First-principles data

Task: estimate the r²SCAN+DMFT at 600 K result for perovskite MnVO3 (Pnma).
Answer: magnetic ions' share of the states at the poorer edge of the gap by DMFT, taken as 0 if there is no gap or a wide band sets it 0.00 %

Q: What does PBEsol+DMFT at 600 K give for tetragonal Mn2Hf3MoN3 (P4/mmm, No. 123)?
A: The magnetic ions' share of the states at the poorer edge of the gap by DMFT, taken as 0 if there is no gap or a wide band sets it is 0.00 %.

Task: estimate the PBEsol+DMFT at 600 K with a fixed double counting result for η-Fe5Si3.
Answer: magnetic ions' share of the states at the poorer edge of the gap by DMFT, taken as 0 if there is no gap or a wide band sets it 0.00 % and mean lasting moment of the Fe atoms by DMFT 0.98 μB

Q: What does PBEsol+DMFT at 600 K with a fixed double counting give for orthorhombic Ti5VCrSb (Pmm2, No. 25) (double counting: fixed, bands: pbesol, kelvin: 600)?
A: The magnetic ions' share of the states at the poorer edge of the gap by DMFT, taken as 0 if there is no gap or a wide band sets it is 0.00 %.

Q: What does PBEsol+DMFT at 600 K with J = 1.15 eV and a fixed double counting give for hexagonal dicobalt germanide (j: 1.15, double counting: fixed, bands: pbesol, kelvin: 600)?
A: The magnetic ions' share of the states at the poorer edge of the gap by DMFT, taken as 0 if there is no gap or a wide band sets it is 0.00 %.

Task: estimate the r²SCAN+DMFT at 600 K result for orthorhombic BeMn2F6 (Ccce, No. 68) (double counting: following, bands: r2scan, kelvin: 600).
Answer: magnetic ions' share of the states at the poorer edge of the gap by DMFT, taken as 0 if there is no gap or a wide band sets it 0.00 %

Q: What does PBEsol+DMFT at 600 K give for Ba8Mo8O23 (P4/mmm) (double counting: following, bands: pbesol, kelvin: 600)?
A: The magnetic ions' share of the states at the poorer edge of the gap by DMFT, taken as 0 if there is no gap or a wide band sets it is 0.00 %.

Q: What does PBEsol+DMFT at 600 K give for LaTiN2 (P4/nmm) (double counting: following, bands: pbesol, kelvin: 600)?
A: The magnetic ions' share of the states at the poorer edge of the gap by DMFT, taken as 0 if there is no gap or a wide band sets it is 0.00 %.

Task: estimate the PBEsol+DMFT at 600 K with a fixed double counting result for Nb3Fe8Zn (R3m).
Answer: magnetic ions' share of the states at the poorer edge of the gap by DMFT, taken as 0 if there is no gap or a wide band sets it 0.00 %

Q: What does r²SCAN+DMFT at 600 K with a fixed double counting give for cubic FeCo7 (Fm-3m, No. 225)?
A: The magnetic ions' share of the states at the poorer edge of the gap by DMFT, taken as 0 if there is no gap or a wide band sets it is 0.00 % and the mean lasting moment of the Fe atoms by DMFT is 1.70 μB.

Task: estimate the PBEsol+DMFT at 600 K with a fixed double counting result for LuScVFe3 (Cmc21).
Answer: magnetic ions' share of the states at the poorer edge of the gap by DMFT, taken as 0 if there is no gap or a wide band sets it 0.00 %

Q: What does PBEsol+DMFT at 600 K with a fixed double counting give for orthorhombic LuMnSn2 (Pbam, No. 55) (double counting: fixed, kelvin: 600)?
A: The magnetic ions' share of the states at the poorer edge of the gap by DMFT, taken as 0 if there is no gap or a wide band sets it is 0.00 %.

Task: estimate the PBEsol+DMFT at 600 K with a fixed double counting result for monoclinic MnAl5 (C2/m, No. 12).
Answer: magnetic ions' share of the states at the poorer edge of the gap by DMFT, taken as 0 if there is no gap or a wide band sets it 0.00 %

Task: estimate the PBEsol+DMFT at 600 K with a fixed double counting result for HfFeAl (Cmcm) (double counting: fixed, bands: pbesol, kelvin: 600).
Answer: magnetic ions' share of the states at the poorer edge of the gap by DMFT, taken as 0 if there is no gap or a wide band sets it 0.00 %

Q: What does r²SCAN+DMFT at 600 K give for ZnMnN2 (P1) (double counting: following, bands: r2scan, kelvin: 600)?
A: The magnetic ions' share of the states at the poorer edge of the gap by DMFT, taken as 0 if there is no gap or a wide band sets it is 0.00 %.

Q: What does r²SCAN+DMFT at 600 K with a fixed double counting give for tetragonal Mn3Be (I4/mmm, No. 139) (double counting: fixed, bands: r2scan, kelvin: 600)?
A: The magnetic ions' share of the states at the poorer edge of the gap by DMFT, taken as 0 if there is no gap or a wide band sets it is 0.00 %.

Q: What does PBEsol+DMFT at 600 K with a fixed double counting give for orthorhombic TiAlSi (Cmcm, No. 63)?
A: The magnetic ions' share of the states at the poorer edge of the gap by DMFT, taken as 0 if there is no gap or a wide band sets it is 0.00 %.

Task: estimate the PBEsol+DMFT at 1200 K result for monoclinic MnFeF6 (C2/c, No. 15) (double counting: following, kelvin: 1200).
Answer: magnetic ions' share of the states at the poorer edge of the gap by DMFT, taken as 0 if there is no gap or a wide band sets it 62 %

Q: What does r²SCAN+DMFT at 600 K with a fixed double counting give for monoclinic Hf4FeC3P2 (P2_1/m, No. 11) (double counting: fixed, bands: r2scan, kelvin: 600)?
A: The magnetic ions' share of the states at the poorer edge of the gap by DMFT, taken as 0 if there is no gap or a wide band sets it is 0.00 %.

Q: What does r²SCAN+DMFT at 600 K with a fixed double counting give for tetragonal Fe3Pt2 (I4/mmm, No. 139)?
A: The magnetic ions' share of the states at the poorer edge of the gap by DMFT, taken as 0 if there is no gap or a wide band sets it is 0.00 % and the mean lasting moment of the Fe atoms by DMFT is 2.28 μB.

Q: What does PBEsol+DMFT at 600 K with J = 0.3 eV and a fixed double counting give for tetragonal CaCoN (P4_2/mmc, No. 131) (j: 0.3, double counting: fixed, bands: pbesol, kelvin: 600)?
A: The magnetic ions' share of the states at the poorer edge of the gap by DMFT, taken as 0 if there is no gap or a wide band sets it is 0.00 %.

Q: What does r²SCAN+DMFT at 600 K with a fixed double counting give for tetragonal Ti5RhSb2 (I4/mcm, No. 140)?
A: The magnetic ions' share of the states at the poorer edge of the gap by DMFT, taken as 0 if there is no gap or a wide band sets it is 0.00 %.

Task: estimate the r²SCAN+DMFT at 600 K with a fixed double counting result for orthorhombic TaFe2B4 (Immm, No. 71) (double counting: fixed, kelvin: 600).
Answer: magnetic ions' share of the states at the poorer edge of the gap by DMFT, taken as 0 if there is no gap or a wide band sets it 0.00 %

Q: What does r²SCAN+DMFT at 600 K give for tetragonal Sr2NiN2 (I4/mmm, No. 139) (double counting: following, bands: r2scan, kelvin: 600)?
A: The magnetic ions' share of the states at the poorer edge of the gap by DMFT, taken as 0 if there is no gap or a wide band sets it is 0.00 %.

Task: estimate the r²SCAN+DMFT at 600 K result for monoclinic Mg5VO6 (C2/m, No. 12).
Answer: magnetic ions' share of the states at the poorer edge of the gap by DMFT, taken as 0 if there is no gap or a wide band sets it 53 %

Task: estimate the PBEsol+DMFT at 600 K result for NaV2O4 (Pmmn).
Answer: magnetic ions' share of the states at the poorer edge of the gap by DMFT, taken as 0 if there is no gap or a wide band sets it 37 %

Q: What does PBEsol+DMFT at 600 K with a fixed double counting give for Gd3Ni6Ga2 (Im-3m) (double counting: fixed, bands: pbesol, kelvin: 600)?
A: The magnetic ions' share of the states at the poorer edge of the gap by DMFT, taken as 0 if there is no gap or a wide band sets it is 0.00 %.

Task: estimate the PBEsol+DMFT at 600 K with a fixed double counting result for tetragonal MnCo2Ga4 (P4/mmm, No. 123).
Answer: magnetic ions' share of the states at the poorer edge of the gap by DMFT, taken as 0 if there is no gap or a wide band sets it 0.00 %

Q: What does PBEsol+DMFT at 600 K with a fixed double counting give for hexagonal Ti2Fe2GaC3 (P6_3/mmc, No. 194) (double counting: fixed, bands: pbesol, kelvin: 600)?
A: The magnetic ions' share of the states at the poorer edge of the gap by DMFT, taken as 0 if there is no gap or a wide band sets it is 0.00 %.

Task: estimate the PBEsol+DMFT at 600 K with a fixed double counting result for Fe3Ni2Cu3 (P4/mmm).
Answer: magnetic ions' share of the states at the poorer edge of the gap by DMFT, taken as 0 if there is no gap or a wide band sets it 0.00 % and mean lasting moment of the Fe atoms by DMFT 2.18 μB